According to r²SCAN and PBEsol, LaO(O2) (Cmcm) has a total (electronic + ionic) dielectric constant of 22.3.
At the r²SCAN level, orthorhombic Sr₂AgGa₃ (Fmmm) shows a ρ × λ (worst axis) of 47.2 ×10⁻¹⁶ Ω m².
According to MN15-L, delta′-niobium(III) nitride (P6₃/mmc) (+1.5% uniaxial strain along [1-100], other dimensions held) has a density of states within about 0.2 eV of the Fermi energy of 0.190 states/eV per atom and a Fermi velocity averaged over the Fermi surface of 4.698 10⁵ m/s.
At the r²SCAN level, monoclinic RbPd(SO₄)₂ (C2/m) shows an atomic volume of 14.9 Å3/atom.
According to r²SCAN+rVV10, hexagonal KMo₃Te₃ (P6₃/m) has a CIELAB lightness L* of 69, an a* of 1, a b* of -3 and a CIELAB chroma of 4.
According to DD-RSH-CAM, F_O in orthorhombic magnesium selenate (Cmcm) (site 8f at 0 0.24 0.04) has a (+/−) defect level above the top of the valence band of 4.57 eV and a (+/−) defect level below the bottom of the conduction band of 3.50 eV.
At the r²SCAN level, rhombohedral MnFeN₂ (R3m) shows a bulk modulus B of 158 GPa.
At the r²SCAN+rVV10 level, monoclinic NaScGeTe₃ (P2₁/m) shows a distance to the convex hull of 48 meV/atom, a cohesive energy per atom of 3.73 eV/atom, a crystal density of 4.90 g/cc and a ΔE_f with SOC of -0.908 eV/atom.
According to r²SCAN, the tetragonal Sr₂Fe₂OSe₂F₂ (001) surface (I4/mmm) (terminated by half a plane of Se, with Sr beneath, from the bulk band edges) has an E_vac − E_VBM of 5.31 eV.
According to r²SCAN, triclinic PdRuMoO₆ (P1̄) (remark: the magnetic order is undecided) has a net magnetization of 0.11 μ_B/atom.
According to r²SCAN, monoclinic Ba₃Er₂Cu₂PtO₁₀ (C2/m) (remark: 4f levels left out) has a distance to the convex hull of 0.0 meV/atom, a crystal density of 7.99 g/cc, a net magnetic moment excluding 4f moments of 0.00 μB per formula unit and a ΔE_f with SOC of -2.434 eV/atom.
According to SevenNet-0+D3(BJ) (machine-learned potential), monoclinic Cu₄SnSiS₆ (Cm) has an atomic volume of 18.3 Å3/atom.
At the r²SCAN+U level, orthorhombic Mg₃₀FeCrO₃₂ (Pmmm) shows a distance to the convex hull of 30 meV/atom and a crystal density of 3.73 g/cc.
At the r²SCAN with spin–orbit coupling level, orthorhombic La₂Ni₉In (Cmmm) shows a magnetocrystalline anisotropy constant of 0.067 MJ/m³, a magnetic anisotropy energy (MAE) of 0.025 meV per magnetic atom and a spin magnetization μ₀M of 0.12 T.
According to r²SCAN+rVV10, monoclinic Cu₂Al₂Te₃Se (C2) (at 600 K) has a wavenumber below which modes carry 50% of the heat in a polycrystal with 100 nm grains of 43 cm-1 and a wavenumber below which modes carry 90% of the heat in a polycrystal with 100 nm grains of 96 cm-1.
At the r²SCAN level, trigonal TlZnSbF₆ (P3) shows a distance to the convex hull of 81 meV/atom, a cohesive energy per atom of 3.61 eV/atom, a crystal density of 5.41 g/cc and a ΔE_f with SOC of -2.313 eV/atom.
At the r²SCAN+rVV10 level, the SrBi₂O₄ homobilayer shows an ideal work of separation of 0.353 J/m2, a shear stiffness per unit area of 18.7 GPa/nm and an interlayer gap between outermost atomic planes of 2.875 Å.
At the r²SCAN+rVV10+SOC level, tetragonal TiNbCo₄Al₂ (P4̄m2) shows a density of states within about 0.4 eV of the Fermi energy of 0.768 states/eV per atom.
At the r²SCAN+U level, beta-sodium titanium(III) diphosphate shows an absolute value of eQV_zz/h at the titanium nucleus of 50.1 MHz and a maximum titanium nuclear quadrupole resonance (NQR) frequency of 10.0 MHz.
At the r²SCAN+rVV10 level, orthorhombic ruthenium diphosphide (010) grown on monoclinic Ba₂ZnO₃ (010), coincidence cell 3 shows a work of separation W_sep of 0.489 J/m2, a closest atomic contact across the interface of 3.33 Å and an interface dipole barrier of 2.31 eV.
At the r²SCAN+U level, orthorhombic SrCaCrF₇ (Pnma) (at 300 K) shows a wavenumber below which modes carry 50% of the heat in a polycrystal with 100 nm grains of 75 cm-1 and a wavenumber below which modes carry 90% of the heat in a polycrystal with 100 nm grains of 297 cm-1.
At the HSE level, orthorhombic Rb₂AuBi (Cmcm) shows a calculated band gap of 1.49 eV.
At the r²SCAN level, monoclinic cupric metaphosphate (C2/c) shows a spacing between the uppermost valence band and the next one of like spin of 0.24 eV.
According to r²SCAN+rVV10, Rb2Pb2PaS6 (C2/m) has an atomic volume of 30.7 Å3/atom.